DFT results

Within r²SCAN+rVV10, copper gallium sulfide (110) (I-42d) with a LiAlSi(110) (F-43m) overlayer is found to have a work per unit area to separate the interface into two free surfaces of 1.08 J/m2, a minimum atom–atom distance between film and substrate of 2.26 Å and an interface dipole of -0.969 eV.
yttrium disilicide (001) (I4<sub>1</sub>/amd) with an aluminum(100) (Fm-3m) overlayer was studied in r²SCAN+rVV10, where its work per unit area to separate the interface into two free surfaces equals 2.25 J/m2, its minimum atom–atom distance between film and substrate equals 2.59 Å and its work function difference (Al minus YSi<sub>2</sub>) equals -0.223 eV.